Computed values

* orthorhombic SrMgCu2 (#59): r²SCAN average Sr Bader charge 1.32 e, average Mg Bader charge 1.27 e, average Cu Bader charge -1.29 e
* C15H14N4O (P21): r2SCAN+rVV10 average C Bader charge 0.29 e, average H Bader charge 0.08 e, average O Bader charge -1.16 e, average N Bader charge -1.07 e
* orthorhombic AgZn4 (#71): r²SCAN average Ag Bader charge -0.33 e, average Zn Bader charge 0.08 e
* hexagonal ordered Mg0.25Zn0.75 (#194): r²SCAN average Mg Bader charge 1.58 e, average Zn Bader charge -0.53 e
* LaAu8Zn4 (I4/mmm): r²SCAN average La Bader charge 1.74 e, average Au Bader charge -0.48 e, average Zn Bader charge 0.52 e
* trigonal Y3Bi2S (#164): r2SCAN+rVV10 average Y Bader charge 1.70 e, average Bi Bader charge -1.70 e, average S Bader charge -1.69 e
* K2PdF6 (P-3m1): r²SCAN average K Bader charge 0.91 e, average Pd Bader charge 1.87 e, average F Bader charge -0.62 e
* Fr3Cd2Cl7 (I4/mmm): r2SCAN+rVV10 average Fr Bader charge 0.88 e, average Cd Bader charge 1.23 e, average Cl Bader charge -0.73 e
* rhombohedral InAs3 (#166): r²SCAN average In Bader charge 0.81 e, average As Bader charge -0.27 e
* K2CoO3 (Cmcm): r2SCAN+U average K Bader charge 0.84 e, average Co Bader charge 1.62 e, average O Bader charge -1.10 e
* YCo2Zn3 (Imma): r²SCAN average Y Bader charge 1.67 e, average Co Bader charge -0.47 e, average Zn Bader charge -0.24 e
* tetragonal Sc3Ru2Pd (#123): r²SCAN average Sc Bader charge 1.51 e, average Ru Bader charge -1.60 e, average Pd Bader charge -1.35 e
* tetragonal CrNi6Ga (#123): r²SCAN average Cr Bader charge 0.87 e, average Ni Bader charge -0.22 e, average Ga Bader charge 0.43 e
* orthorhombic Tl2SnTeS5 (#36): r2SCAN+rVV10 average Tl Bader charge 0.64 e, average Sn Bader charge 1.54 e, average Te Bader charge 1.20 e, average S Bader charge -0.81 e
* tetragonal Sr2Au4GaAl3 (#115): r²SCAN average Sr Bader charge 1.42 e, average Au Bader charge -1.94 e, average Ga Bader charge 0.28 e, average Al Bader charge 1.55 e
* tetragonal Mg2HfIn (#123): r²SCAN average Mg Bader charge 1.40 e, average Hf Bader charge -0.64 e, average In Bader charge -2.16 e
* monoclinic PtCuSb4 (#14): r²SCAN average Pt Bader charge -0.90 e, average Cu Bader charge -0.11 e, average Sb Bader charge 0.25 e
* tetragonal PdPt9In2 (#123): r²SCAN average Pd Bader charge 0.18 e, average Pt Bader charge -0.28 e, average In Bader charge 1.16 e
* tetragonal Y5RhZn4 (#123): r²SCAN average Y Bader charge 1.51 e, average Rh Bader charge -1.88 e, average Zn Bader charge -1.42 e
* triclinic YCuSe2 (#1): r²SCAN average Y Bader charge 1.95 e, average Cu Bader charge 0.36 e, average Se Bader charge -1.15 e
* BaLaZn2Ge2 (P-3m1): r²SCAN average Ba Bader charge 1.25 e, average La Bader charge 1.50 e, average Zn Bader charge -0.22 e, average Ge Bader charge -1.15 e
* monoclinic TiIrSe4 (#12): r2SCAN+rVV10 average Ti Bader charge 1.69 e, average Ir Bader charge 0.22 e, average Se Bader charge -0.48 e
* orthorhombic Zr6CI14 (#64): r2SCAN+rVV10 average Zr Bader charge 1.72 e, average C Bader charge -2.43 e, average I Bader charge -0.56 e
* hexagonal La2PdSi3 (#191): r²SCAN average La Bader charge 1.52 e, average Pd Bader charge -1.15 e, average Si Bader charge -0.63 e